Computed values

| crystal | symmetry | method | result |
|---|---|---|---|
| monoclinic Hg$_2$SO$_4$ | P2/c | r²SCAN | cell volume V 236.7 Å³; number of formula units Z 2 |
| orthorhombic CrTa | Cmmm | r²SCAN | unit cell volume 59.60 Å³; number of formula units Z 2 |